Calculated properties

Ga7P2Sb5 [#160] by PET-MAD-S 1.6+D3(BJ) (machine-learned potential) -> volume of the conventional unit cell (hexagonal axes) 1089 Å³, number of formula units Z 3, volume per atom 25.92 Å³
NbTaC [P21/m] by SevenNet-0 (machine-learned potential) -> volume of the unit cell (Z = 2) 85.17 Å³
SnCs2P2Se6 [#14] by revPBE+D3 -> volume of the conventional unit cell (44 atoms) 1430 Å³, volume per atom 32.51 Å³
La3Cu3Bi4 [I-43d] by r²SCAN -> cell volume 1024 Å³, number of atoms in the cell 40